Simulation summary

Ge1 Mn2 O6(001) slab (space group #51) / r2SCAN meta-GGA (remark: with the H2O split) / adsorption energy of H2O on a metal or metalloid ion: -1.56 eV / adsorption energy of H2O on a metal or metalloid ion less that of NH3: 0.20 eV